Simulation summary

At the DFT-HSE06 level, a F dopant on a C site complexed with a vanadium dopant on a Si site in 4H-SiC (P63mc, No. 186) shows a metastable double donor level (2+/+) above Ev of 1.56 eV, a metastable double donor level (2+/+) below Ec of 1.58 eV, a metastable donor level (+/0) above Ev of 1.54 eV and a metastable donor level (+/0) below Ec of 1.60 eV.